1. Zr8Rh3Ag [#123]: r2SCAN meta-GGA Zr 4d contribution to N(E_F) in states per eV per Zr atom 0.57, Rh 4d contribution to N(E_F) in states per eV per Rh atom 0.59, Ag 4d contribution to N(E_F) in states per eV per Ag atom 0.047
2. Mg6SnO8 [#225], O_i defect: r2SCAN with HSE06 band edges (remark: further charges may be stable; The perfect crystal gains by a distortion that a defect or a carrier set off in another calculation, so it is probably unstable at 0 K, and these numbers are for the undistorted form) (2+/0) transition level above the valence band 0.79 eV, (2+/0) transition level below the conduction band 4.78 eV, (0/−) acceptor level above the valence band 4.09 eV, (0/−) acceptor level below the conduction band 1.49 eV, (−/2−) double acceptor level above the valence band 4.83 eV, (−/2−) double acceptor level below the conduction band 0.74 eV
3. amorphous Si92P8 oxide: r2SCAN meta-GGA (remark: a learned potential made the glass) static dielectric constant 3.800
4. amorphous Zr90Ta10 oxide: r2SCAN+rVV10 (remark: a learned potential made the glass) density ρ 5.782 g/cm3, Young's modulus (Y) 129.913 GPa, mean coordination of the cations 6.474, average bond distance 2.123 Å, energy of formation ΔE_f -3.590 eV atom⁻¹